Crystal & Symmetry & Theory & Absorption threshold for vertical transitions at α = 10 μm⁻¹ [eV] & Direct-transition absorption coefficient α(589 nm) [per μm] & Theoretical maximum power conversion efficiency of a 0.5 μm thick solar cell from direct absorption [%] \\
\hline
CsEuCl3 & Pm-3m & r²SCAN+rVV10 shifted to the HSE06 gap & 3.41 & 0.00 & 3.3 \\